DFT results

orthorhombic Tm2TeS2 [Immm] by PBEsol, harmonic, at constant volume -> PBEsol harmonic phonon heat capacity CV at 298 K 117.5 J/(mol K)
tetragonal InGa2AlAs4 [P-42m] by DFT-PBEsol -> min. optical phonon freq. at Γ (imag. as negative) 57.60 cm⁻¹, average linear thermal expansion coefficient at room temperature 5.026 ppm/K, Grüneisen constant γ at room temperature 0.622, molar heat capacity at constant pressure and 300 K 185.52 J/(mol K), S(298.15 K) 268.24 J/(mol K)
tetragonal InS [P42/m], element: In by PBEsol, harmonic, at constant volume -> PBEsol harmonic phonon heat capacity CV at 298 K 46.4 J/(mol K) [experimental value: InS (Pnnm): heat capacity = 49.5 J/(mol K)]
β1-NiZn [P4/mmm] by DFT-PBEsol -> min. optical phonon freq. at Γ (imag. as negative) 224.8 cm⁻¹, average linear thermal expansion coefficient at room temperature 12.94 ppm/K, Grüneisen constant γ at room temperature 1.974, molar heat capacity at constant pressure and 300 K 48.08 J/(mol K), S(298.15 K) 60.78 J/(mol K)
cubic WRe [Pm-3m] by PET-OMAD-S (machine-learned potential) -> average linear thermal expansion coefficient at room temperature 6.647 ppm/K, Grüneisen constant γ at room temperature 2.489, molar heat capacity at constant pressure and 300 K 48.88 J/(mol K), S(298.15 K) 75.48 J/(mol K)
2H-CuAlO2 [P63/mmc] by DFT-PBEsol -> S(298.15 K) 66.24 J/(mol K) [experimental value: CuAlO2 (R-3m): standard entropy = 67 J/(mol K) (298 K)]
Ge3Si5 [P-4m2] by DFT-PBEsol -> min. optical phonon freq. at Γ (imag. as negative) 91.20 cm⁻¹, average linear thermal expansion coefficient at room temperature 3.819 ppm/K, Grüneisen constant γ at room temperature 0.574, molar heat capacity at constant pressure and 300 K 169.68 J/(mol K), S(298.15 K) 192.56 J/(mol K)
trigonal CsKBa2Bi2 [P-3m1] by a learned potential, quasi-harmonic to first order, at constant pressure, on a structure that the potential relaxed and DFT didn't -> constant-pressure heat capacity at room temperature from a machine-learning potential 150.0 J/(mol K)
TaNbAl6 [Cmmm] by DFT-PBEsol -> average linear thermal expansion coefficient at room temperature 8.700 ppm/K, Grüneisen constant γ at room temperature 1.530, molar heat capacity at constant pressure and 300 K 177.68 J/(mol K), S(298.15 K) 184.80 J/(mol K)
NiTi2S4 [Fd-3m] by PBEsol, quasi-harmonic to first order, at constant pressure, with the electrons' part, if any -> isobaric heat capacity Cp at room temperature (PBEsol) 158.2 J/(mol K)
pretulite (ScPO4) by PET-OMAD-S (machine-learned potential) -> S(298.15 K) 84.84 J/(mol K)
cubic CsRb3F4 [Pm-3m] by PET-OMAD-S (machine-learned potential) -> average linear thermal expansion coefficient at room temperature 34.92 ppm/K, Grüneisen constant γ at room temperature 1.648, molar heat capacity at constant pressure and 300 K 203.12 J/(mol K), S(298.15 K) 341.84 J/(mol K)
Sc2BN [Cmcm] by PBEsol, quasi-harmonic to first order, at constant pressure -> isobaric heat capacity Cp at room temperature (PBEsol) 77.6 J/(mol K)
cubic NbW3 [Fm-3m] by DFT-PBEsol -> average linear thermal expansion coefficient at room temperature 4.500 ppm/K, Grüneisen constant γ at room temperature 1.595, molar heat capacity at constant pressure and 300 K 95.48 J/(mol K), S(298.15 K) 125.20 J/(mol K)
permingeatite (Cu3SbSe4) by PBEsol, harmonic -> maximum phonon frequency (PBEsol) 214 cm⁻¹, PBEsol frequency of the most unstable phonon mode (negative, or 0 if no mode is unstable) 0 cm⁻¹, lowest optical phonon frequency at Γ (PBEsol, negative if imaginary) 58 cm⁻¹, PBEsol harmonic phonon heat capacity CV at 298 K 191.2 J/(mol K), Cu-projected mean phonon frequency from PBEsol 133 cm⁻¹, DFT-PBEsol per-axis ⟨u²⟩^(1/2) of Cu at T = 298 K 0.131 Å [experimental value: heat capacity = 201 J/(mol K) (298 K)]
rhombohedral RbAsTe2 [R-3m], temperature: 300 by PET-OMAD, anharmonic (SCPH), at 300 K (on a structure that the potential relaxed and DFT didn't) -> V(300 K) from SCPH with an ML potential 33.69 Å³ per atom, vibrational entropy at room temperature from SCPH with a machine-learning potential 196.4 J/(mol K)
hexagonal HfIrSi [P-62m] by a learned potential, harmonic, on a structure that the potential relaxed and DFT didn't -> upper edge divided by lower edge of the lowest-frequency gap in the phonon spectrum computed with a machine-learning force field (1 without a gap) 1.04, zero-point energy from a machine-learned potential 38.0 meV atom⁻¹, harmonic lattice entropy at 298 K from ML force field phonons 93.9 J/(mol K)
filled skutterudite LaOs4P12 [Im-3] by a learned potential, quasi-harmonic to first order, at constant pressure, on a structure that the potential relaxed and DFT didn't -> constant-pressure heat capacity at room temperature from a machine-learning potential 359 J/(mol K)
monoclinic LiBF4 [P21] by a learned potential, harmonic, at constant volume, on a structure that the potential relaxed and DFT didn't -> lattice specific heat Cv at 298 K (harmonic phonons, ML potential) 102.0 J/(mol K)
TaNb4Sb2Te2 [C2/m] by PBEsol, quasi-harmonic to first order, at constant pressure, with the electrons' part, if any -> isobaric heat capacity Cp at room temperature (PBEsol) 218.7 J/(mol K)
triclinic Co3(PO4)2(OH)2 [P-1] by PET-OMat, harmonic, at constant volume, on a structure that the potential relaxed and DFT didn't -> lattice specific heat Cv at 298 K (harmonic phonons, ML potential) 260 J/(mol K)
InAlSb2 [P3m1] by PET-OMAD-S (machine-learned potential) -> min. optical phonon freq. at Γ (imag. as negative) 39.67 cm⁻¹, average linear thermal expansion coefficient at room temperature 2.063 ppm/K, basal-plane linear expansion coefficient α⊥ at room temperature 3.819 ppm/K, c-axis coefficient of thermal expansion (CTE) at room temperature -1.451 ppm/K, Grüneisen constant γ at room temperature 0.231, molar heat capacity at constant pressure and 300 K 94.28 J/(mol K)
NdGd(BO3)2 [P21/m] by harmonic phonons (r²SCAN, with PBEsol's Born charges) -> ratio of upper to lower edge energy of the lowest-energy phonon gap with the r2SCAN meta-GGA (taken as 1 if gapless) 1.49, r2SCAN-calculated energy of zero-point motion 92.5 meV atom⁻¹, DFT (r2SCAN) vibrational entropy at T = 298 K 181 J/(mol K), constant-volume heat capacity at 298 K (r2SCAN, harmonic approximation) 165 J/(mol K)
cubic LiCaP [F-43m] by a learned potential, harmonic, on a structure that the potential relaxed and DFT didn't -> upper edge divided by lower edge of the lowest-frequency gap in the phonon spectrum computed with a machine-learning force field (1 without a gap) 1.08, zero-point energy from a machine-learned potential 43.1 meV atom⁻¹, harmonic lattice entropy at 298 K from ML force field phonons 77.7 J/(mol K)
Y2AsP [P4/mmm] by DFT-PBEsol -> average linear thermal expansion coefficient at room temperature 9.452 ppm/K, Grüneisen constant γ at room temperature 1.457, molar heat capacity at constant pressure and 300 K 94.20 J/(mol K), S(298.15 K) 122.08 J/(mol K)
matlockite PbFCl by DFT-PBEsol -> min. optical phonon freq. at Γ (imag. as negative) 45.33 cm⁻¹, average linear thermal expansion coefficient at room temperature 28.73 ppm/K, basal-plane linear expansion coefficient α⊥ at room temperature 30.37 ppm/K, c-axis coefficient of thermal expansion (CTE) at room temperature 25.45 ppm/K, Grüneisen constant γ at room temperature 2.462, molar heat capacity at constant pressure and 300 K 76.02 J/(mol K)
AgCuSe [P212121] by PBEsol, harmonic, at constant volume -> PBEsol harmonic phonon heat capacity CV at 298 K 72.3 J/(mol K)
rock-salt RbBr [Fm-3m] by DFT-PBEsol -> average linear thermal expansion coefficient at room temperature 38.67 ppm/K, Grüneisen constant γ at room temperature 1.576, molar heat capacity at constant pressure and 300 K 52.10 J/(mol K), S(298.15 K) 108.20 J/(mol K) [experimental value: linear thermal expansion coefficient = 37.7 10⁻⁶/K (300 K), Grüneisen parameter = 1.45 (rock-salt, single crystal, 270 K, from measured expansion, with interpolated compressibility), heat capacity = 12.7 cal/(mol K) (298 K), standard entropy = 108.3 J/(mol K) (298.2 K, heat capacity integration)]
rhombohedral BiFeO3 by harmonic phonons (r²SCAN+U, with PBE+U's Born charges) -> average phonon frequency (r2SCAN+U) 297 cm⁻¹, highest r2SCAN+U phonon frequency 654 cm⁻¹, phonon zero-point energy EZP from r2SCAN with a Hubbard U correction 55.2 meV atom⁻¹, harmonic isochoric heat capacity at 298 K from r2SCAN with a Hubbard U correction 102.5 J/(mol K)
γ''-NbNi3 [I4/mmm] by DFT-PBEsol -> S(298.15 K) 114.76 J/(mol K)
WSi [P-6m2] by DFT-PBEsol -> S(298.15 K) 50.98 J/(mol K)
hexagonal TiB2 by DFT-PBEsol -> S(298.15 K) 27.294 J/(mol K) [experimental value: standard entropy = 28.49 J/(mol K) (AlB2 type, 298 K)]